## Zr4RuCu [P4/mmm]
r2SCAN meta-GGA results
rigidity modulus: 56.4 GPa
elastic modulus (E): 147 GPa
Poisson's ratio ν: 0.31
volumetric mass density: 7.60 g/cm^3
incompressibility K: 126 GPa
universal elastic anisotropy index: 0.25

## Pd(IO3)2 [Pbca]
r2SCAN+SOC results
r2SCAN Eg w/ SOC: 1.34 eV

## ordered W0.75Mo0.25Fe2 [P3m1]
r2SCAN meta-GGA results
local magnetic moment on Mo: 0.29 μ_B

## beta-Si3N4, oxygen at the nitrogen position paired with antisite silicon on the nitrogen sublattice
HSE06 hybrid DFT results
metastable E(1+/2+) - E_VBM: 3.18 eV
metastable E_CBM - E(1+/2+): 2.59 eV
metastable E(0/1+) - E_VBM: 1.88 eV
metastable E_CBM - E(0/1+): 3.90 eV
metastable E(3−/2−) - E_VBM: 5.59 eV
metastable E_CBM - E(3−/2−): 0.18 eV